Simulation summary

At the DFT (r2SCAN) level, luzonite-type InGa$_{3}$As$_{4}$ shows a K$_{0}$ of 68 GPa.
According to r2SCAN+rVV10, RbPt$_{2}$Te$_{3}$ [R-3m] has a K$_{0}$ of 29 GPa.
According to DFT (r2SCAN), CaAuAs [P6$_{3}$mc] (remark: doubtful) has a K$_{0}$ of 69 GPa.
According to DFT (PBEsol), Y4Ru3In [P4/mmm] has a K$_{0}$ of 107 GPa.
At the DFT (r2SCAN) level, Mg2Pd5 [C2/c] shows a K$_{0}$ of 134 GPa.
At the PET-MAD-S 1.6 (machine-learned potential) level, NaLiSn2Cl6 [R3] shows a K$_{0}$ of 9 GPa.
At the PET-MAD-S 1.6 (machine-learned potential) level, InGa$_{6}$As$_{5}$P$_{2}$ [Imm2] shows a K$_{0}$ of 65 GPa.
According to DFT (r2SCAN), ZnCo3S8 [P63/mmc] has a K$_{0}$ of 99 GPa.